| crystal | symmetry | system | method | remark | result |
|---|---|---|---|---|---|
| corundum Al₂O₃ | - | Al-vacancy-assisted migration of Al-site Ca, -4 charge state | RPA+ on r²SCAN's orbitals | 2 of the search's elastic bands or relaxations gave no result, which could hide a lower path; The guest and the vacancy have formal charges of one sign, so they may repel, and be kept together only by the definition; this method missed its lab check | migration barrier (within the (0 0 1) plane) 2.63 eV |
| InP | - | Cl diffusing interstitially, -1 charge state | r2SCAN | - | migration barrier (in all three dimensions) 0.90 eV |
| defect chalcopyrite ZnIn₂Te₄ | - | Zn vacancy (V_{Zn}) diffusion, ion charge: 2, path: the easiest | r²SCAN+rVV10 on a learned potential's paths | - | migration barrier 1.31 eV |
| CaF2 | Fm-3m | Ni migration by the interstitial mechanism, fluorite-type, charge +2, unpaired electrons: 2 | r2SCAN | - | migration barrier (in all three dimensions) 2.10 eV |
| WS2 | - | Ti migration by the interstitial mechanism, bulk 2H, charge +1, unpaired electrons: 3 | r2SCAN | this method missed its lab check | migration barrier (within the (0 0 1) plane) 0.84 eV |
| ZnSe | - | Se-vacancy-assisted migration of Se-site S, neutral | HSE06 | - | migration barrier (in all three dimensions) 2.57 eV |
| Ga2O3 | - | Zn migration by the interstitial mechanism, β-phase, charge +2 | RPA+ on HSE06's orbitals | this method missed its lab check | migration barrier (along [0 1 0]) 0.64 eV |
| polar orthorhombic HfO₂ | - | Cr diffusing interstitially, +3 charge state, unpaired electrons: 3 | r2SCAN | - | migration barrier (along [0 0 1]) 3.29 eV; upper bound on the migration barrier (within the (0 1 0) plane) 3.76 eV; upper bound on the migration barrier (in all three dimensions) 3.98 eV |